| Formula | Symmetry | Method | Result |
|---|---|---|---|
| Cu2MgSc | Fm-3m, No. 225 | r²SCAN | unit cell volume 255.4 Å³; number of atoms in the cell 16 |
| Ba3Ge2In4 | C2/m, No. 12 | GGA-PBEsol | unit cell volume (Z = 2) 547.3 Å³; volume per atom 30.41 Å³ |
| Al6O | R-3m, No. 166 | GGA-PBEsol | unit cell volume (hexagonal axes, 42 atoms) 901.4 Å³ |
| Zr5Sn3S | P63/mcm | r²SCAN | unit cell volume 379.8 Å³; number of formula units Z 2 |
| ideal beta-cristobalite GeO2 | Fd-3m | SevenNet-l3i5 (machine-learned potential) | unit cell volume (Z = 8) 511.0 Å³ |
| LaLu2NO2 | P-3m1, No. 164 | GGA-PBEsol | unit cell volume 83.46 Å³; number of formula units Z 1 |
| LaRh2B2P | I4/mmm | r²SCAN | unit cell volume 181.3 Å³; number of formula units Z 2 |
| OsSiTh | Pnma, No. 62 | r²SCAN | unit cell volume (Z = 4) 230.3 Å³ |